Computed values

Fe2Ag3Br8 (C2/m, #12); r2SCAN+U+rVV10; electrons per atom (filled shells, Ag 4d) 9.9; band centre from the valence band top (filled shells, Ag 4d) -2.50 eV; electrons per atom (filled shells, Fe 3d) 6.2; band centre from the valence band top (filled shells, Fe 3d) -4.68 eV; electrons per atom (filled shells, Br 4p) 5.5; band centre from the valence band top (filled shells, Br 4p) -2.55 eV
Nb5Se8 (C2/m, #12); r2SCAN; electrons per atom (filled shells, Nb 4d) 4.1; band centre from the Fermi level (filled shells, Nb 4d) -2.75 eV; electrons per atom (filled shells, Se 4p) 4.4; band centre from the Fermi level (filled shells, Se 4p) -3.53 eV
UAg6F12 (R-3, #148); r2SCAN; electrons per atom (filled shells, F 2p) 5.5; band centre from the Fermi level (filled shells, F 2p) -4.63 eV
Sn4CuPt3Y2 (P-4m2, #115); r2SCAN; electrons per atom (filled shells, Sn 5s) 1.4; band centre from the Fermi level (filled shells, Sn 5s) -8.20 eV; electrons per atom (filled shells, Sn 5p) 2.9; band centre from the Fermi level (filled shells, Sn 5p) -3.59 eV